1. orthorhombic Pt2Cu3Ga8 (Cmmm): DFT (r2SCAN) E_above_hull 52 meV atom⁻¹, cohesive energy (E_coh) 3.82 eV per atom, total DOS at the Fermi energy 0.30 per eV per atom, unrenormalised electronic heat capacity coefficient 9.1 mJ/(mol K²), density 9.16 g/cc, ΔE_f with SOC -0.293 eV per atom
2. NaSc4F12 (I4/mmm): DFT (r2SCAN) E_above_hull 39 meV atom⁻¹, cohesive energy (E_coh) 5.63 eV per atom, total DOS at the Fermi energy 0.28 per eV per atom, unrenormalised electronic heat capacity coefficient 11.2 mJ/(mol K²), density 2.81 g/cc
3. rhombohedral Ba2NiCuIn6 (R-3m): DFT (r2SCAN) E_above_hull 122 meV atom⁻¹, cohesive energy (E_coh) 3.05 eV per atom, total DOS at the Fermi energy 0.38 per eV per atom, unrenormalised electronic heat capacity coefficient 9.0 mJ/(mol K²), density 6.71 g/cc
4. SrPt2AlSi (P4/nmm): DFT (r2SCAN) E_above_hull 68 meV atom⁻¹, cohesive energy (E_coh) 5.32 eV per atom, total DOS at the Fermi energy 0.54 per eV per atom, unrenormalised electronic heat capacity coefficient 6.35 mJ/(mol K²), density 9.33 g/cc, ΔE_f with SOC -1.016 eV per atom
5. orthorhombic BaCu5Ga2 (Immm): DFT (r2SCAN) E_above_hull 178 meV atom⁻¹, cohesive energy (E_coh) 3.44 eV per atom, total DOS at the Fermi energy 0.45 per eV per atom, unrenormalised electronic heat capacity coefficient 8.40 mJ/(mol K²), density 7.18 g/cc
6. tetragonal Ca2IrCdN (P4/mmm): DFT (r2SCAN) E_above_hull 5 meV atom⁻¹, cohesive energy (E_coh) 4.08 eV per atom, total DOS at the Fermi energy 0.25 per eV per atom, unrenormalised electronic heat capacity coefficient 2.90 mJ/(mol K²), density 6.76 g/cc, ΔE_f with SOC -0.650 eV per atom
7. Ta4Nb4Pd (I4/mmm): DFT (r2SCAN) E_above_hull 0.0 meV atom⁻¹, cohesive energy (E_coh) 6.96 eV per atom, total DOS at the Fermi energy 0.75 per eV per atom, unrenormalised electronic heat capacity coefficient 15.93 mJ/(mol K²), density 12.59 g/cc, ΔE_f with SOC -0.111 eV per atom
8. orthorhombic ScCoSi2 (Cmcm): DFT (r2SCAN) E_above_hull 34 meV atom⁻¹, cohesive energy (E_coh) 5.21 eV per atom, total DOS at the Fermi energy 0.23 per eV per atom, unrenormalised electronic heat capacity coefficient 2.20 mJ/(mol K²), density 4.85 g/cc
9. orthorhombic LaPtZn2Ga (Imm2): DFT (r2SCAN) E_above_hull 52 meV atom⁻¹, cohesive energy (E_coh) 3.79 eV per atom, total DOS at the Fermi energy 0.64 per eV per atom, unrenormalised electronic heat capacity coefficient 7.55 mJ/(mol K²), density 9.07 g/cc, ΔE_f with SOC -0.707 eV per atom
10. tetragonal ScPd6Pb (P4/mmm): DFT (r2SCAN) E_above_hull 0.0 meV atom⁻¹, cohesive energy (E_coh) 4.53 eV per atom, total DOS at the Fermi energy 0.29 per eV per atom, unrenormalised electronic heat capacity coefficient 5.52 mJ/(mol K²), density 11.35 g/cc, ΔE_f with SOC -0.582 eV per atom
11. hexagonal Mg13Ag3 (P-6m2): DFT (r2SCAN) E_above_hull 29 meV atom⁻¹, cohesive energy (E_coh) 2.00 eV per atom, total DOS at the Fermi energy 0.29 per eV per atom, unrenormalised electronic heat capacity coefficient 10.7 mJ/(mol K²), density 3.25 g/cc
12. rhombohedral TiVWCo9 (R3m): DFT (r2SCAN) E_above_hull 79 meV atom⁻¹, cohesive energy (E_coh) 5.01 eV per atom, total DOS at the Fermi energy 0.87 per eV per atom, unrenormalised electronic heat capacity coefficient 24.7 mJ/(mol K²), density 10.04 g/cc, ΔE_f with SOC -0.015 eV per atom
13. cubic ordered Ta0.25Nb0.75 (Fm-3m): DFT (r2SCAN) E_above_hull 7 meV atom⁻¹, cohesive energy (E_coh) 6.81 eV per atom, total DOS at the Fermi energy 1.38 per eV per atom, unrenormalised electronic heat capacity coefficient 3.24 mJ/(mol K²), density 10.58 g/cc, ΔE_f with SOC 0.002 eV per atom
14. tetragonal HfNbGe2Sb2 (P4mm): DFT (r2SCAN) E_above_hull 1 meV atom⁻¹, cohesive energy (E_coh) 4.72 eV per atom, total DOS at the Fermi energy 0.27 per eV per atom, unrenormalised electronic heat capacity coefficient 3.84 mJ/(mol K²), density 9.18 g/cc, ΔE_f with SOC -0.446 eV per atom
15. tetragonal Sc2ZrIr9 (P4/mmm): DFT (r2SCAN) E_above_hull 10 meV atom⁻¹, cohesive energy (E_coh) 7.19 eV per atom, total DOS at the Fermi energy 1.04 per eV per atom, unrenormalised electronic heat capacity coefficient 29.4 mJ/(mol K²), density 17.41 g/cc, ΔE_f with SOC -0.694 eV per atom
16. orthorhombic MnCoP2 (Pmn2_1): DFT (r2SCAN) E_above_hull 69 meV atom⁻¹, cohesive energy (E_coh) 4.20 eV per atom, total DOS at the Fermi energy 0.62 per eV per atom, unrenormalised electronic heat capacity coefficient 5.80 mJ/(mol K²), density 6.26 g/cc
17. cubic NiAuSb (F-43m): DFT (r2SCAN) E_above_hull 100 meV atom⁻¹, cohesive energy (E_coh) 3.61 eV per atom, total DOS at the Fermi energy 0.52 per eV per atom, unrenormalised electronic heat capacity coefficient 3.66 mJ/(mol K²), density 11.42 g/cc, ΔE_f with SOC -0.068 eV per atom
18. TlGeVTe3 (P21/m): r2SCAN+rVV10 E_above_hull 59 meV atom⁻¹, cohesive energy (E_coh) 3.47 eV per atom, total DOS at the Fermi energy 0.11 per eV per atom, unrenormalised electronic heat capacity coefficient 1.62 mJ/(mol K²), density 6.71 g/cc, ΔE_f with SOC -0.299 eV per atom
19. rutile molybdenum(IV) oxide (MoO2) (P4_2/mnm): r2SCAN+U E_above_hull 0.0 meV atom⁻¹, total DOS at the Fermi energy 0.10 per eV per atom, unrenormalised electronic heat capacity coefficient 0.69 mJ/(mol K²), density 6.13 g/cc; vs observed: MoO2 (distorted rutile, P21/c): density 6.47 g/cm³
20. WNi6Sb (Pmm2): DFT (r2SCAN) E_above_hull 63 meV atom⁻¹, cohesive energy (E_coh) 4.84 eV per atom, total DOS at the Fermi energy 0.66 per eV per atom, unrenormalised electronic heat capacity coefficient 12.48 mJ/(mol K²), density 11.36 g/cc, ΔE_f with SOC -0.035 eV per atom
21. Ta5Au (Cmmm): DFT (r2SCAN) E_above_hull 59 meV atom⁻¹, cohesive energy (E_coh) 7.23 eV per atom, total DOS at the Fermi energy 0.82 per eV per atom, unrenormalised electronic heat capacity coefficient 11.58 mJ/(mol K²), density 17.2 g/cc, ΔE_f with SOC -0.042 eV per atom
22. Zr2Ni3IrSi4 (P-4m2): DFT (r2SCAN) E_above_hull 2 meV atom⁻¹, cohesive energy (E_coh) 6.00 eV per atom, total DOS at the Fermi energy 0.28 per eV per atom, unrenormalised electronic heat capacity coefficient 6.6 mJ/(mol K²), density 7.88 g/cc, ΔE_f with SOC -0.884 eV per atom
23. monoclinic LiTl3Sb2S6 (C2/m): DFT (r2SCAN) E_above_hull 70 meV atom⁻¹, cohesive energy (E_coh) 3.02 eV per atom, total DOS at the Fermi energy 0.43 per eV per atom, unrenormalised electronic heat capacity coefficient 12.2 mJ/(mol K²), density 6.13 g/cc, ΔE_f with SOC -0.430 eV per atom
24. Sc10B2Br15 (P-1): DFT (r2SCAN) E_above_hull 0.0 meV atom⁻¹, cohesive energy (E_coh) 4.35 eV per atom, total DOS at the Fermi energy 0.29 per eV per atom, unrenormalised electronic heat capacity coefficient 18.4 mJ/(mol K²), density 4.15 g/cc
25. Sr2Bi2CuO6 (Bi2201) (Cccm): r2SCAN+U+rVV10 E_above_hull 51 meV atom⁻¹, total DOS at the Fermi energy 0.09 per eV per atom, unrenormalised electronic heat capacity coefficient 2.3 mJ/(mol K²), density 7.20 g/cc, ΔE_f with SOC -1.848 eV per atom; vs observed: Sr2Bi2CuO6 (Bi2201): density 7.05 g/cm³ (maximum density of ceramics, approximate); Sr2Bi2CuO6 (phase not stated): Sommerfeld coefficient 10 mJ/(mol K²) (single crystal, normal state in 5 T field, approximate, oxygen content 6+y)
26. orthorhombic YMn10Fe2 (C222_1): DFT (r2SCAN) E_above_hull 71 meV atom⁻¹, cohesive energy (E_coh) 3.49 eV per atom, total DOS at the Fermi energy 0.57 per eV per atom, unrenormalised electronic heat capacity coefficient 17.4 mJ/(mol K²), density 6.35 g/cc
27. orthorhombic Zr3IrGa3 (Cmcm): DFT (r2SCAN) E_above_hull 68 meV atom⁻¹, cohesive energy (E_coh) 5.42 eV per atom, total DOS at the Fermi energy 0.56 per eV per atom, unrenormalised electronic heat capacity coefficient 9.17 mJ/(mol K²), density 8.84 g/cc, ΔE_f with SOC -0.749 eV per atom
28. CuGe13Si17P (Pm): DFT (r2SCAN) E_above_hull 47 meV atom⁻¹, cohesive energy (E_coh) 4.26 eV per atom, total DOS at the Fermi energy 0.07 per eV per atom, unrenormalised electronic heat capacity coefficient 5.4 mJ/(mol K²), density 3.77 g/cc
29. tetragonal V3MoCr2 (P4/mmm): DFT (r2SCAN) E_above_hull 44 meV atom⁻¹, cohesive energy (E_coh) 4.45 eV per atom, total DOS at the Fermi energy 0.84 per eV per atom, unrenormalised electronic heat capacity coefficient 11.94 mJ/(mol K²), density 7.35 g/cc
30. monoclinic PdCuGe (C2/m): DFT (r2SCAN) E_above_hull 76 meV atom⁻¹, cohesive energy (E_coh) 4.16 eV per atom, total DOS at the Fermi energy 0.23 per eV per atom, unrenormalised electronic heat capacity coefficient 1.65 mJ/(mol K²), density 9.33 g/cc
31. tetragonal Rh3AuGa2 (P4/mmm): DFT (r2SCAN) E_above_hull 12 meV atom⁻¹, cohesive energy (E_coh) 4.72 eV per atom, total DOS at the Fermi energy 0.47 per eV per atom, unrenormalised electronic heat capacity coefficient 6.66 mJ/(mol K²), density 12.5 g/cc, ΔE_f with SOC -0.482 eV per atom
32. monoclinic Ba6CuAg2 (P2_1/c): DFT (r2SCAN) E_above_hull 36 meV atom⁻¹, cohesive energy (E_coh) 2.52 eV per atom, total DOS at the Fermi energy 0.73 per eV per atom, unrenormalised electronic heat capacity coefficient 15.57 mJ/(mol K²), density 4.44 g/cc